PBEsol run on intermetallic MnNiCu5 (Cm) (remark: not the ground state) finished: mean Mn-site bond distance (CN = 12) = 2.549 Å